Calculated properties

r²SCAN predicts that Mg2Ni3Al in R-3m has a plasma energy of 4.0 eV, a root mean square Fermi speed of 0.49 ×10⁶ m/s, a coupling weighted logarithmic mean phonon energy of 22 meV, a coupling weighted root mean square phonon energy of 25 meV, a lambda times mean square phonon energy of 82 meV² and a phonon energy below which half of lambda lies of 22 meV.

r²SCAN predicts that AlB2-type ZrB2 in P6/mmm has a plasma energy of 4.5 eV, a root mean square Fermi speed of 0.95 ×10⁶ m/s, a coupling weighted logarithmic mean phonon energy of 45 meV, a coupling weighted root mean square phonon energy of 56 meV, a lambda times mean square phonon energy of 400 meV² and a phonon energy below which half of lambda lies of 34 meV.

r²SCAN gives ScPdPt2 in P4/mmm a plasma energy of 4.8 eV, a root mean square Fermi speed of 0.43 ×10⁶ m/s, a coupling weighted logarithmic mean phonon energy of 13 meV, a coupling weighted root mean square phonon energy of 15 meV, a lambda times mean square phonon energy of 72 meV² and a phonon energy below which half of lambda lies of 13 meV.